Computed values

| Crystal | Space group | Method | r2SCAN Reuss-averaged bulk modulus at room temperature [GPa] |
|---|---|---|---|
| Be2GeO4 | R-3 | r2SCAN, Reuss's bound at 300 K | 168.5 |
| Cs2HgSnS4 | P21/c | r2SCAN+rVV10, Reuss's bound at 300 K | 12.4 |